BaTiPb2O6 [P4mm]; r2SCAN meta-GGA; CBM effective mass 0.26 m_e
Mg2Ir5CuB2 [P4/mbm]; r2SCAN meta-GGA; ε′(633 nm) -2.9; imaginary part of the dielectric function at 633 nm 14